First-principles data

| formula | space group | functional | remark | result |
|---|---|---|---|---|
| trigonal GaAlSeS<sub>2</sub> | No. 164 | r²SCAN+rVV10 | - | unit cell volume (10 atoms) 210.8 Å³ |
| Nb3SbO8F4 | Pmm2 | PET-MAD-S 1.6 (machine-learned potential) | - | unit cell volume 242.7 Å³; number of atoms in the cell 16 |
| BaAs | P-1 | DFT-PBEsol | - | unit cell volume 127.9 Å³; number of formula units Z 2 |
| Sc2C | P-3m1 | DFT-r2SCAN | - | unit cell volume (Z = 1) 54.13 Å³; volume per atom 18.04 Å³ |
| monoclinic Hf<sub>3</sub>Nb<sub>4</sub>C<sub>3</sub>N<sub>4</sub> | No. 8 | DFT-r2SCAN | - | unit cell volume (Z = 2) 319.0 Å³ |
| tetragonal ordered PbSnTe<sub>1.5</sub>S<sub>0.5</sub> | No. 123 | DFT-r2SCAN | - | unit cell volume 255.1 Å³; number of atoms in the cell 8; volume per atom 31.88 Å³ |
| monoclinic ZnCoSi<sub>2</sub>O<sub>6</sub> | No. 15 | r²SCAN+U | - | unit cell volume (40 atoms) 441.2 Å³ |
| rhombohedral Pb<sub>2</sub>CdSn<sub>2</sub>S<sub>5</sub> | No. 166 | DFT-HSE06 | - | unit cell volume (hexagonal axes, 30 atoms) 733.8 Å³; volume per atom 24.46 Å³ |
| monoclinic CsNa<sub>2</sub>LuF<sub>6</sub> | No. 4 | DFT-r2SCAN | - | unit cell volume 343.0 Å³; number of formula units Z 2 |
| Sr3Tl | P4/mmm | DFT-HSE06 | - | unit cell volume 181.2 Å³; number of atoms in the cell 4; volume per atom 45.30 Å³ |
| orthorhombic TiMo<sub>3</sub> | No. 71 | EAM (force field) | - | unit cell volume (Z = 4) 256.0 Å³ |
| normal spinel MgAl<sub>2</sub>O<sub>4</sub> | - | DFT-r2SCAN | - | unit cell volume 528.6 Å³; number of atoms in the cell 56; volume per atom 9.440 Å³ |
| C16H8O10V2 | I4122 | r²SCAN+rVV10 | - | unit cell volume (144 atoms) 2756 Å³; volume per atom 19.14 Å³ |
| orthorhombic Mg<sub>3</sub>Se<sub>2</sub>Te | No. 44 | OFR2 | - | unit cell volume (12 atoms) 334.8 Å³ |
| orthorhombic RbNa<sub>2</sub>Bi | No. 59 | vdW-DF-cx | doubtful: it relaxed to a cell whose proportions differ from the given one's by over 8% | unit cell volume (Z = 2) 301.1 Å³; volume per atom 37.64 Å³ |
| tetragonal ordered In<sub>0.5</sub>Ga<sub>0.25</sub>Al<sub>0.25</sub>Se | No. 82 | DFT-HSE06 | - | unit cell volume (16 atoms) 451.2 Å³ |
| hexagonal PdCd | No. 187 | DFT-PBE | - | unit cell volume 35.73 Å³; number of atoms in the cell 2 |
| eta-AuSn<sub>4</sub> | No. 68 | DFT-r2SCAN | - | unit cell volume 510.1 Å³; number of atoms in the cell 20 |
| triclinic Na<sub>2</sub>Te<sub>2</sub>AsPO<sub>10</sub> | No. 1 | MACE-MPA-0 (machine-learned potential) | - | unit cell volume 237.5 Å³; number of formula units Z 1 |
| tetragonal Li<sub>2</sub>ScInO<sub>4</sub> | No. 119 | DFT-r2SCAN | - | unit cell volume 168.5 Å³; number of atoms in the cell 16; volume per atom 10.53 Å³ |
| rhombohedral Zn<sub>2</sub>SnSiO<sub>6</sub> | No. 146 | SevenNet-l3i5 (machine-learned potential) | - | unit cell volume (hexagonal axes) 306.1 Å³; number of formula units Z 3 |
| rhombohedral YSiO | No. 166 | vdW-DF2 | - | unit cell volume (hexagonal axes, 18 atoms) 330.1 Å³ |
| Ru3Sn7 | Im-3m | HSE06+D3 | - | unit cell volume (Z = 4) 781.6 Å³ |
| tetragonal LiAgIn<sub>2</sub>Se<sub>4</sub> | No. 82 | DFT (LDA) | - | unit cell volume (Z = 2) 408.4 Å³ |
| hexagonal Sc<sub>2</sub>NbAlB<sub>8</sub> | No. 191 | DFT-r2SCAN | - | unit cell volume (12 atoms) 112.2 Å³; volume per atom 9.350 Å³ |
| trigonal PoSbBr | No. 156 | rev-vdW-DF2 | - | unit cell volume (Z = 1) 101.5 Å³ |
| rhombohedral KAcSeS | No. 160 | r²SCAN+rVV10 | - | unit cell volume (hexagonal axes) 387.5 Å³; number of formula units Z 3; volume per atom 32.29 Å³ |
| hexagonal K<sub>2</sub>AgAuSe<sub>2</sub> | No. 187 | r²SCAN+D3(BJ)-ATM | - | unit cell volume 159.4 Å³; number of formula units Z 1 |
| rhombohedral B<sub>2</sub>AsSb | No. 160 | DFT-PBE | - | unit cell volume (hexagonal axes) 194.1 Å³; number of formula units Z 3; volume per atom 16.17 Å³ |
| NiAs | Cmc21 | PET-OMat-S (machine-learned potential) | doubtful | unit cell volume (24 atoms) 344.9 Å³ |
| monoclinic Ta<sub>3</sub>VO<sub>10</sub> | No. 6 | DFT-PBE | - | unit cell volume (14 atoms) 192.3 Å³ |
| monoclinic Lu<sub>2</sub>SnO<sub>4</sub> | No. 13 | r²SCAN+rVV10 | - | unit cell volume (28 atoms) 410.2 Å³ |